Simulation summary

| formula | symmetry | functional | cell volume (10 atoms) [Å³] |
|---|---|---|---|
| V2Ir3 | I4/mmm | AM05 | 138.5 |